Computed values

Compound	Symmetry	Method	Cell volume (40 atoms) [Å³]
As2O3	Fdd2	r²SCAN+D4	670.4